Simulation summary

| compound | space group | method | result |
|---|---|---|---|
| Rb2SrBeH6 | P1 | r2SCAN meta-GGA | unit cell volume (Z = 8) 1306 Å³; volume per atom 16.33 Å³ |
| Ba$_8$Pt$_3$Pd$_2$ | C2/m | r2SCAN meta-GGA | unit cell volume 1057 Å³; number of formula units Z 2 |
| Sr$_2$Sb | I4/mmm | r²SCAN+rVV10 | unit cell volume 445.1 Å³; number of formula units Z 4 |
| wurtzite MgS | P63mc | DFT (PBEsol) | conventional cell volume 90.10 Å³; number of formula units Z 2 |